crystal; symmetry; case; method; remark; result
Ba2CN2BrI; Cm, No. 8; neutral Ba vacancy (site 2 of 2), 28-atom cell; BEEF-vdW; -; "net spin moment of the cell 1.991 μB; largest spin moment on one atom 0.281 μB"
Cr3NbS8 (chromium niobium sulfide); R-3m, No. 166; (12-32) surface plane; r²SCAN; -; surface energy 0.43 J/m²
BiIn3S4; Cc; -; r2SCAN+rVV10 and r2SCAN; signs depend on the cell's orientation; "piezoelectric strain coefficient (d11) -2.5 pC/N; piezoelectric strain coefficient (d12) 2.8 pC/N; piezoelectric strain coefficient (d13) -7.8 pC/N; piezoelectric strain coefficient (d15) -7.5 pC/N; piezoelectric strain coefficient (d24) 38.5 pC/N; piezoelectric strain coefficient (d26) -2.7 pC/N"
CsCuNpTe3 (cesium copper neptunium telluride); Cmcm, No. 63; -; r2SCAN+rVV10; -; "electrons per atom (filled shells, Cs 5p) 6.0; band centre from the valence band top (filled shells, Cs 5p) -8.43 eV; electrons per atom (filled shells, Cu 3d) 9.8; band centre from the valence band top (filled shells, Cu 3d) -1.93 eV; electrons per atom (filled shells, Np 6d) 2.4; electrons per atom (filled shells, Np 5f) 4.0"
KPtO2; Cmcm; -; r²SCAN; -; electron mass (along c) 5.5 m_e
Hf2ON2; P1; -; r²SCAN; -; "hole mass (at 13° from the normal to the ab plane) 1.3 m_e; hole mass (at 13° from [1−10]) 1.7 m_e; hole mass (at 2° from [110]) 12 m_e"
Tl3PaS4 (thallium protactinium sulfide); Cmmm, No. 65; -; r2SCAN shifted to the HSE06 gap + SOC; -; "refractive index at 589 nm (along a) 3.10; refractive index at 589 nm (along b) 3.27; refractive index at 589 nm (along c) 3.07"
double perovskite Ca2AlNbO6; -; (010) surface plane, 5.4 Å film; r²SCAN; -; surface electron affinity 1.59 eV
HfTe5 (hafnium telluride); Cmcm, No. 63; -; rVV10; -; "shear modulus (Hill average) 8.93 GPa; Young's modulus (Hill average) 23.96 GPa; Poisson's ratio (Hill average) 0.341"
RaMnCl5 (radium manganese chloride); Cc, No. 9; -; r2SCAN+U+rVV10; -; "electrons per atom (filled shells, Mn 3d) 5.1; band centre from the valence band top (filled shells, Mn 3d) -3.38 eV; electrons per atom (filled shells, Cl 3p) 5.6; band centre from the valence band top (filled shells, Cl 3p) -1.71 eV"
C12H14O2; P-1, No. 2; -; r2SCAN+rVV10; -; formation energy -0.17 eV per atom
Sr2AgZn4Sn3 intermetallic; P-4m2, No. 115; -; r²SCAN; -; "permittivity at 633 nm (ε1) 9.0; permittivity at 633 nm (ε2) 23"
Ba2Ga intermetallic; I4/mmm, No. 139; -; vdW-DF3-opt2; -; volume 41.0 Å³ per atom
Ti2RhPt6 intermetallic; C2/m, No. 12; -; r²SCAN; -; "interband ε2 (0.5 eV) 74; interband ε2 (0.75 eV) 60; interband ε2 (1 eV) 54; interband ε2 (1.25 eV) 54; interband ε2 (1.5 eV) 46; interband ε2 (2 eV) 34"
AgAlTe2 (silver aluminum telluride); I-42d, No. 122; -; r2SCAN+rVV10; -; "mean linear thermal expansion at 300 K 6.6 ppm/K; mean linear thermal expansion from 300 to 1000 K 7.1 ppm/K; fully quasi harmonic thermal expansion at 300 K 7.0 ppm/K; mean Gruneisen parameter at 300 K 0.76; thermal pressure at 300 K 0.98 MPa/K; zero point swelling 0.37 % of volume"
Ga2SbSe4; P4/nnc, No. 126; -; r2SCAN+rVV10; -; "theoretical least direct gap 2.04 eV; theoretical band gap with spin-orbit coupling 1.97 eV"
BaFe2F8; C2; Cl substituting for F (site 2 of 4), 1 in 24; HSE; -; "lattice constant a 14.17 Å; lattice constant b 4.709 Å; lattice constant c 4.850 Å; mean distance from the doped site to its nearest neighbour 2.283 Å; change in volume per atom 3.563 %"
SrPd2SnSb (strontium palladium tin antimonide); P4/nmm, No. 129; -; r²SCAN; -; resistivity times mean free path along worst axis 16.9 ×10⁻¹⁶ Ω m²
Cu2TiS3 (copper titanium sulfide); C2/m, No. 12; electrons; r2SCAN + SOC; The undoped crystal's own electrons and holes change the coefficient by 10 μV/K or more up to 10¹⁹ per cm³ at 600 K and up to 10²⁰ at 900 K, and the second set's often at heavier doping and lower temperature too. Those values, of which some even have their sign reversed, hang on the gap, and on giving electrons and holes the same relaxation time. r2SCAN usually makes a gap too narrow; "Seebeck coefficient at 900 K (doping 1e+20 per cm³) -208 μV/K; Seebeck coefficient at 900 K (doping 1e+21 per cm³) -97 μV/K"
Zr3Ni2Zn3; P-62m; -; r²SCAN; -; "mean Bader charge (Zr) 1.48 e; mean Bader charge (Ni) -1.34 e; mean Bader charge (Zn) -0.58 e"
Pd4Ga intermetallic; Fdd2, No. 43; -; r²SCAN; -; volume 14.9 Å³ per atom
Rb2HgZnF6; Fm-3m; -; HSE06+BSE; -; refractive index at 589 nm with excitons 1.666
TiCo6Al5; Cmmm; -; r²SCAN; -; "field gradient Vzz (Ti) -0.20 ×10²¹ V/m²; field gradient's asymmetry (Ti) 0.93; quadrupole coupling size (Ti) 1.21 MHz; highest NQR line (Ti) 0.235 MHz"
Pb4O(BO3)(PO4); P2_1/c, No. 14; S on the O site, site 4e at 0.21 0.72 0.16, in the growth that favours it most; r2SCAN with HSE06 band edges; further charges may be stable; formation energy with Fermi level in mid gap 1.07 eV